First-principles data

With r2SCAN with HSE06 band edges, we obtain for V_Cd in rhombohedral CdPdF₆ (R-3, No. 148) (remark: further charges may be stable) a unpaired electrons (charge 0) of 2, a unpaired electrons (charge -1) of 1 and a unpaired electrons (charge -2) of 0.00. With r2SCAN meta-GGA, we obtain for tetragonal Ce₅Si₄ (P4₁2₁2, No. 92) a states at the Fermi level per eV per atom of its element (Ce 5d) of 0.94, a states at the Fermi level per eV per atom of its element (Ce 4f) of 1.15 and a states at the Fermi level per eV per atom of its element (Si 3p) of 0.18. Calculations on the (100) surface of CaBiCuSe3 (P21/m) (ending in Cu over Se) with r2SCAN+rVV10 yield an empty surface states below conduction bottom of 0.11 eV and a tensile surface stress averaged over directions of 0.9 N/m. Calculations on electrons in monoclinic ScOF (scandium oxyfluoride) (P2₁/c, No. 14) with r2SCAN with spin–orbit coupling (remark: The electrons are so heavy that they may hop rather than move in bands, which the calculation assumes) yield a Seebeck coefficient at 600 K (doping 1e+18 per cm³) of -847 μV/K, a Seebeck coefficient at 600 K (doping 1e+19 per cm³) of -649 μV/K, a Seebeck coefficient at 600 K (doping 1e+20 per cm³) of -451 μV/K and a Seebeck coefficient at 600 K (doping 1e+21 per cm³) of -253 μV/K. Calculations on cubic Ag₂Co₂O₇ (Fd-3m, No. 227) with r2SCAN meta-GGA yield a shear modulus of 72 GPa and a Young's modulus of 192 GPa. Calculations on As substituting for Te (site 2 of 2) in Cd7S2Se3Te2 (Cm) (1 in 6) with r2SCAN+D4 yield a substitution energy of 1.33 eV. Calculations on monoclinic TlMnInCl₄ (P2₁/m, No. 11) with r2SCAN+U+rVV10 yield a mean spins with what they induce (Mn) of 5 μB. Calculations on orthorhombic NbSnSi₆C₄Ge₄ (Amm2, No. 38) with PET-OMAD-S (machine-learned potential) yield a formation energy of 0.28 eV/atom. Calculations on orthorhombic TiTa₁₄Ru (Cmmm, No. 65) with r2SCAN meta-GGA yield a plasma frequency of 5.44 eV, a rms Fermi velocity of 4.29 ×10⁵ m/s, a resistivity times mean free path of 7.75 ×10⁻¹⁶ Ω m², a lowest plasma frequency of 4.65 eV, a highest plasma frequency of 6.57 eV and a resistivity times mean free path along best axis of 5.40 ×10⁻¹⁶ Ω m². Calculations on Sr2V2O7 (P-1) with r2SCAN shifted to the HSE06 gap yield a refractive index at long wavelengths of 1.96, an electronic permittivity of 3.85, a refractive index at 589 nm of 2.01, a birefringence at long wavelengths of 0.067, a birefringence at 589 nm of 0.075 and a Abbe number of 27. Calculations on Sr2CrVO6 (Fm-3m) with r2SCAN+U shifted to the HSE06 gap yield a direct absorption at 589 nm of 0.00 per μm and an efficiency of an ideal solar cell 0.5 μm thick by direct absorption of 7.4 %. With r2SCAN meta-GGA, we obtain for orthorhombic ScHf₂Pt₃ (Pmmn, No. 59) a states at Fermi level with spin-orbit coupling of 0.50 per eV per atom and a cohesive energy with spin-orbit coupling of 6.38 eV/atom.